We ran vdW-DF3-opt2 on rhodium monoarsenide (RhAs) [No. 62] and found that its cell volume V is 126.4 Å³ and its number of atoms in the cell is 8.
We ran MS-B86bl on InAl2P2Bi [No. 8] and found that its unit-cell volume (12 atoms) is 310.3 Å³.